Calculated properties

lithium metaplumbate (Li$_{2}$PbO$_{3}$) (C2/c, No. 15), conduction electrons by HSE06 + SOC => S at carrier concentration 1e+18 cm⁻³ and T = 300 K -377 μV/K, S at carrier concentration 1e+19 cm⁻³ and T = 300 K -189 μV/K, S at carrier concentration 1e+20 cm⁻³ and T = 300 K -57 μV/K
Sr2GaRuO6 (Fm-3m) by r²SCAN => distance to the convex hull 0.0 meV/atom, E$_{coh}$ 5.27 eV/atom, density 6.18 g cm⁻³
MnPt15In4 (P4/mmm) by r²SCAN => density of electronic states at ε$_{F}$ 0.85 per eV per atom
SmIr$_{2}$Ge$_{2}$ (I4/mmm, No. 139) by HSEsol => volume 18 Å³ per atom
KNiUS$_{3}$ (Cmcm, No. 63) by r²SCAN => density of states at the Fermi energy including spin-orbit interaction 0.29 per eV per atom
Dy$_{2}$Mo$_{2}$O$_{7}$ (I4$_{1}$/a, No. 88) by r2SCAN+U and HSE06 => high-frequency dielectric constant ε$_{∞}$ 5.86, lattice contribution to the permittivity ε$_{latt}$ 25.8, real part of the refractive index 2.42, n$_{max}$ − n$_{min}$ 0.010, normal-incidence reflectance below the band gap 0.172, electronic part of the polarisability (α$_{el}$) 20.1 Å³ per formula unit
La$_{2}$O$_{2}$S(01-11)/AlInN$_{2}$(100) [wurtzite (11-20)] junction by r2SCAN+rVV10 with HSE06 band edges => valence-band offset (film minus the substrate) -0.40 eV, conduction-band offset (film minus the substrate) 1.17 eV
Ba$_{3}$SrAs (R-3m, No. 166), $\mathrm{La_{Ba}}$ center, substituted fraction x = 1/21 by MS0 => average DOS within approximately ±0.4 eV of the Fermi level 0.932 states/eV per atom
stannite Cu2CdGeSe4 (I-42m), F on Se's site by HSE => E(+/0) - E$_{VBM}$ 0.85 eV, E$_{CBM}$ - E(+/0) 0.00 eV
HfRuRhGa (F-43m, No. 216), biaxial ε$_{∥}$ = +3%, (001) plane by HSE => minimum optical phonon frequency ω$_{min}$ at the Γ point (imaginary modes negative) 155.4 cm⁻¹
LaCoRh$_{2}$Ga$_{4}$ (R-3m, No. 166) by r²SCAN => total magnetic moment per atom 0.0 μB per atom
manganese metavanadate (MnV$_{2}$O$_{6}$) (C2/c, No. 15), (010) surface plane, terminated by 2 O over MnV$_{2}$, from the bulk band edges by HSE => VBM depth below vacuum 7.9 eV